## tetragonal Ba₄Sb₂O(001)/monoclinic Ba₂ZnO₃(001) stack
r2SCAN+rVV10 with HSE06 band edges results
valence-band edge of Ba₄Sb₂O above that of Ba₂ZnO₃: 3.18 eV
conduction-band edge of Ba₄Sb₂O above that of Ba₂ZnO₃: -0.33 eV